First-principles data

| Compound | Space group | Theory | Calculated widest DOS gap near the Fermi level E_F [eV] | Calculated occupied-unoccupied gap [eV] |
|---|---|---|---|---|
| Al2Ga2PAs3 | Pm | DFT-LDA | 1.247 | 1.247 |